Simulation summary

r2SCAN meta-GGA run on cubic TaZn (Fd-3m) finished: unit cell volume = 1499 Å³, number of atoms in the cell = 96
r2SCAN meta-GGA run on trigonal Ti3VIr2 (P-3m1) finished: unit cell volume (Z = 1) = 88.50 Å³, volume per atom = 14.75 Å³
DFT (PBE) run on YbFe2O4 (R-3m) finished: unit cell volume (hexagonal axes) = 261.9 Å³, number of formula units Z = 3
r2SCAN meta-GGA run on rhombohedral RbNS3 (R3m) finished: cell volume (hexagonal axes) = 392.7 Å³, number of formula units Z = 3, volume per atom = 26.18 Å³
SevenNet-0 (machine-learned potential) run on hexagonal NaBaAs (P-62m) finished: cell volume V (Z = 3) = 280.1 Å³
r2SCAN+rVV10 run on CsCl-type ScAl finished: volume of the unit cell = 38.13 Å³, number of atoms in the cell = 2, volume per atom = 19.06 Å³
PBE+rVV10L run on tetragonal PtAl4 (I4/mmm) finished: volume of the unit cell = 157.4 Å³, number of atoms in the cell = 10
MACE-MPA-0 (machine-learned potential) run on cubic Ba2ZrSnO6 (Fm-3m) finished: unit cell volume (Z = 4) = 600.0 Å³